First-principles data

r²SCAN gives TaNbC2 (space group R-3m) a unit cell volume (hexagonal axes) of 268.8 Å³ and a number of atoms in the cell of 24.
r2SCAN+D3(BJ) predicts that Ag2Br3Cl (space group Pm, No. 6) has a cell volume V of 159.7 Å³ and a number of formula units Z of 1.
PBE+U predicts that NiLaKO3 (space group C2/m, No. 12) has a volume of the unit cell (24 atoms) of 380.9 Å³ and a volume per atom of 15.87 Å³.
r2SCAN+rVV10 predicts that AlInRb2F6 (space group Fm-3m, No. 225) has a cell volume of 672.4 Å³ and a number of formula units Z of 4.
GGA-PBEsol predicts that theta-dinickel silicide (space group P6_3/mmc, No. 194) has a unit-cell volume (Z = 2) of 63.71 Å³.
HSE gives LiAu3La4 (space group Pmm2, No. 25) a conventional cell volume (Z = 1) of 226.5 Å³.
GGA-PBEsol predicts that fcc indium metal has a conventional cell volume (4 atoms) of 102.1 Å³.
GGA-PBEsol predicts that CoLa3C4 (space group P-1, No. 2) has a cell volume V (Z = 1) of 131.3 Å³.